First-principles data

Mg$_{2}$BeO$_{3}$ (magnesium beryllium oxide) (C2/c) by hybrid DFT (HSE06) → volume of the unit cell 472.8 Å³, number of atoms in the cell 48
GeO$_{2}$Sn (Cmc2$_{1}$) by vdW-DF-cx → volume of the unit cell 254.5 Å³, number of formula units Z 4, volume per atom 15.91 Å³
Ba-Cu compound Ba$_{4}$Cu (Cmce) by r2SCAN+rVV10 → volume of the unit cell 1074 Å³, number of formula units Z 4
BaSiN2 (I-42d) by DFT (r2SCAN) → volume of the unit cell (Z = 4) 231.0 Å³, volume per atom 14.44 Å³
Y$_{3}$CuSnS$_{7}$ (yttrium copper tin sulfide) (P6$_{3}$) by PET-MAD-S 1.6 (machine-learned potential) → volume of the unit cell (Z = 2) 512.9 Å³
CaCu$_{2}$Se$_{2}$ (calcium copper selenide) (P$\bar{3}$m1) by SevenNet-0 (machine-learned potential) → volume of the unit cell 99.70 Å³, number of formula units Z 1, volume per atom 19.94 Å³
Ba$_{2}$ScSnO$_{6}$ (barium scandium tin oxide) (Fm$\bar{3}$m) by DFT (r2SCAN) → volume of the unit cell 575.2 Å³, number of atoms in the cell 40, volume per atom 14.38 Å³
NiPd (R-3m) by DFT (PBEsol) → volume of the unit cell (hexagonal axes, Z = 6) 152.3 Å³, volume per atom 12.69 Å³
Cu$_{2}$P$_{5}$Si$_{3}$ (C2) by DFT (r2SCAN) → volume of the unit cell (20 atoms) 354.8 Å³
ordered InAs$_{0.75}$P$_{0.25}$ (P$\bar{4}$3m) by DFT (PBEsol) → volume of the unit cell 219.3 Å³, number of atoms in the cell 8
ScInLa$_{2}$Se$_{6}$ (scandium indium lanthanum selenide) (Pm) by DFT (PBEsol) → volume of the unit cell (10 atoms) 268.6 Å³
TaNiGe (P4/nmm) by DFT (PBEsol) → volume of the unit cell (Z = 2) 83.98 Å³
Rb2BeSiO4 (F-43m) by DFT-LDA → volume of the unit cell (Z = 4) 413.8 Å³
Li2MoO3(TeO3) (P21/c) by vdW-DF2 → volume of the unit cell (40 atoms) 526.4 Å³
KMn$_{11}$O$_{17}$ (potassium manganese oxide) (R3m) by PBE+U → volume of the unit cell (hexagonal axes) 1172 Å³, number of formula units Z 3
Li-Ga-Bi compound Li$_{3}$GaBi$_{2}$ (Ibam) by r2SCAN+rVV10 → volume of the unit cell (24 atoms) 581.3 Å³
NaLiCuF$_{6}$ (sodium lithium copper fluoride) (P312) by SevenNet-0 (machine-learned potential) → volume of the unit cell (9 atoms) 111.1 Å³
BeZnTe2 (Pmc21) by PET-OMat-S+D3(BJ) (machine-learned potential) → volume of the unit cell (8 atoms) 198.7 Å³, volume per atom 24.83 Å³
α-Ga by DFT (r2SCAN) → volume of the unit cell (8 atoms) 153.3 Å³
ZrNb$_{3}$C$_{3}$ (zirconium niobium carbide) (R3m) by DFT (PBEsol) → volume of the unit cell (hexagonal axes) 266.9 Å³, number of formula units Z 3
Cu$_{3}$In$_{2}$Ge (copper indium germanide) (P6/mmm) by OFR2 → volume of the unit cell (Z = 1) 103.7 Å³, volume per atom 17.28 Å³
LaRb$_{2}$SSbTe$_{3}$ (Pm) by DFT (r2SCAN) → volume of the unit cell 301.8 Å³, number of atoms in the cell 8, volume per atom 37.72 Å³
Y-Sc-Mg-Ir compound Y$_{2}$ScMg$_{4}$Ir$_{3}$ (P4/mbm) by DFT (r2SCAN) → volume of the unit cell (Z = 2) 414.4 Å³
BaCaP (Pnma) by DFT (r2SCAN) → volume of the unit cell (12 atoms) 357.8 Å³
ZrSnTi$_{2}$Te$_{8}$ (zirconium tin titanium telluride) (C2/m) by vdW-DF3-opt1 → volume of the unit cell (24 atoms) 692.5 Å³
CCl$_{2}$F$_{3}$I (Cmce) by SevenNet-l3i5+D3(BJ) (machine-learned potential) (remark: doubtful: it relaxed to a cell whose proportions differ from the given one's by over 8%) → volume of the unit cell (Z = 8) 1164 Å³
Zr-In compound Zr$_{7}$In$_{3}$ (C2/m) by DFT (r2SCAN) → volume of the unit cell 447.0 Å³, number of formula units Z 2
Fe-Al compound FeAl (R$\bar{3}$m) by DFT (r2SCAN) → volume of the unit cell (hexagonal axes, Z = 39) 1026 Å³
Ag$_{2}$HgF$_{5}$ (silver mercury fluoride) (C2/c) by DFT (r2SCAN) → volume of the unit cell (32 atoms) 481.6 Å³
ordered Sn$_{0.25}$Si$_{0.25}$Ge$_{0.5}$ (P$\bar{4}$m2) by DFT (PBEsol) → volume of the unit cell (4 atoms) 98.52 Å³
Lu-Mg compound Lu$_{2}$Mg (P6$_{3}$/mmc) by DFT (r2SCAN) → volume of the unit cell (6 atoms) 162.7 Å³, volume per atom 27.11 Å³
HfZrTi$_{2}$O$_{8}$ (hafnium zirconium titanium oxide) (Pm) by WC → volume of the unit cell 215.0 Å³, number of formula units Z 1